DFT results

Q: What does PET-OMat-S (machine-learned potential) give for MnFe8Co3Ni4 [P4mm, tetragonal]?
A: The lowest zone-center optical phonon frequency (negative if imaginary) is 39.81 cm⁻¹.

Q: What does r2SCAN, quasi-harmonic to first order give for π-TbBO3 [C2/c, monoclinic]?
A: The average linear CTE at room temperature (r2SCAN) is 6.6 10⁻⁶/K, the mean linear CTE (300–1000 K, r2SCAN) is 8.1 10⁻⁶/K, the mode-averaged Grüneisen parameter at room temperature calculated with the r²SCAN functional is 1.44, the (∂P/∂T)_V at room temperature (r2SCAN) is 3.42 MPa/K, the axial thermal expansivity along a at room temperature from r²SCAN is 8.1 10⁻⁶/K and the linear thermal expansion coefficient along the b axis at room temperature (r2SCAN) is 8.3 10⁻⁶/K.

In the lab, VOCl (Pmmn) shows a band gap of 2.0 eV (bulk).
Task: estimate the HSE06 result for VOCl [Pmmn, orthorhombic].
Answer: calculated E_g (direct) 3.11 eV

Task: estimate the r2SCAN result for zinc-blende GaSb [F-43m].
Answer: volume per atom 28.8 A^3/atom

Task: estimate the r2SCAN result for the La2YRhAl3Si2(011) surface [Amm2, orthorhombic] (outermost layer Al, subsurface LaRhAl and, on the other side, outermost layer Si, subsurface La).
Answer: avg. surface energy γ_s 1.13 J m⁻² and isotropic part of the mean tensile surface stress 1.5 N/m

Q: What does r2SCAN+rVV10 give for Tl3ScPu3S8 [R-3m]?
A: The 6s-projected electron count per Tl site in the occupied bands is 1.9, the Tl 6s-band center vs. E_F (occupied states) is -4.84 eV, the 6p-projected electron count per Tl site in the occupied bands is 0.9, the 3d-projected electron count per Sc site in the occupied bands is 1.5, the 6d-projected electron count per Pu site in the occupied bands is 2.2 and the 5f-projected electron count per Pu site in the occupied bands is 5.2.

Q: What does r2SCAN give for CaYGa4 [I-4m2, tetragonal]?
A: The real part of the dielectric constant at a wavelength of 633 nm is 4.0 and the imaginary part of the dielectric constant at a wavelength of 633 nm is 14.

Task: estimate the HSE06 result for HfRhCuSn [F-43m, cubic].
Answer: calculated energy gap 0.06 eV

Q: What does r2SCAN give for MnPdTiSe4 [Cm, monoclinic] (at 300 K)?
A: The phonon frequency at which cumulative κ_lat reaches 50% of the total is 43 cm⁻¹ and the phonon frequency at which cumulative κ_lat reaches 90% of the total is 125 cm⁻¹.

Task: estimate the r2SCAN+rVV10 result for Sr4SeS3 [P4/mmm, tetragonal] (at 600 K).
Answer: upper cut-off frequency enclosing 50% of the integrated spectral thermal conductivity κ(ω) for 100 nm grains 76 cm⁻¹ and upper cut-off frequency enclosing 90% of the integrated spectral thermal conductivity κ(ω) for 100 nm grains 136 cm⁻¹

Q: What does r2SCAN+rVV10 with HSE06 band edges give for Cl_S in P2S7 [P21/c, monoclinic] (site 4e at 0.45 0.1 0.62)?
A: The zero-phonon line (ZPL) for hole capture at q = 0 is 1.64 eV, the lattice relaxation energy for hole capture by the 0 charge state is 1.19 eV, the mean energy of the phonons coupled to hole capture by a centre of charge 0 is 21 meV, the Huang–Rhys factor (lower bound) for hole capture in the 0 charge state is 56.9 and the classical hole capture barrier (q = 0) is 0.04 eV.

Task: estimate the HSE06 result for HfZr3Si8 [P-1, triclinic].
Answer: density of states within about 0.4 eV of the Fermi energy 0.224 states/eV per atom